{"formula": "MnRhIrGa", "sg": "No. 216", "xc": "r2SCAN meta-GGA", "Fermi-level density of states [per eV per atom]": 0.45}
{"formula": "IrTe3", "sg": "P21/c", "xc": "r2SCAN+rVV10", "ρ_calc [g/cc]": 9.44, "energy above the convex hull of competing phases [meV per atom]": 17, "cohesion energy [eV atom⁻¹]": 4.04, "DOS at EF [per eV per atom]": 0.06, "experiment": "IrTe3 (phase not stated): density 9.5 g/cm³ (298 K)"}
{"formula": "Hf2FeCo3", "sg": "No. 194", "xc": "DFT-LDA", "remark": "doubtful", "cell volume per atom [Å^3/atom]": 13}
{"formula": "C4H9NO2Se", "sg": "No. 2", "case": "pressure: 6 GPa", "xc": "rVV10", "remark": "doubtful: the cell isn't fully relaxed", "calculated minimum vertical band gap [eV]": 3.238}